DFT results

PET-OMat-S (machine-learned potential) predicts that rocksalt ClK has a volume of the conventional unit cell (Z = 4) of 260.4 Å³.
mBEEF gives ordered LaAl2Sn0.5Si1.5 [Amm2, no. 38] a unit-cell volume of 405.8 Å³ and a number of atoms in the cell of 20.
r2SCAN+rVV10 gives Al2CuF15In2 [P21/c, no. 14] a volume of the unit cell (80 atoms) of 954.4 Å³.
PBEsol predicts that Al2AsGa2N3 [Cm, no. 8] has a volume of the conventional unit cell of 216.1 Å³, a number of formula units Z of 2 and a volume per atom of 13.50 Å³.
r²SCAN gives As3BCs4O12Sr4 [R3, no. 146] a unit cell volume (hexagonal axes, 72 atoms) of 1578 Å³ and a volume per atom of 21.91 Å³.
PET-MAD-S 1.6 (machine-learned potential) gives CuRuTi [I4mm, no. 107] a volume of the conventional unit cell (6 atoms) of 82.34 Å³.
r2SCAN+rVV10 predicts that MnSn3Te4 [Cmmm] has a unit cell volume of 477.6 Å³ and a number of atoms in the cell of 16.
r2SCAN+D3(BJ) predicts that SbCl3 [Ama2] (remark: doubtful: it relaxed to a cell whose proportions differ from the given one's by over 8%) has a cell volume V of 527.0 Å³ and a number of atoms in the cell of 16.
PBEsol predicts that GaMn4Pb4Zn3 [Amm2, no. 38] (remark: not the ground state) has a cell volume (24 atoms) of 427.8 Å³.
r²SCAN gives CuHfTa2 [P4/nmm, no. 129] a volume of the unit cell of 139.0 Å³ and a number of atoms in the cell of 8.
PBE+D4 gives Al2As2In2PSb [Pmm2, no. 25] a unit cell volume of 210.6 Å³, a number of formula units Z of 1 and a volume per atom of 26.33 Å³.
r2SCAN-L predicts that Pb3Se4 [Pbam, no. 55] has a cell volume V (Z = 2) of 427.3 Å³.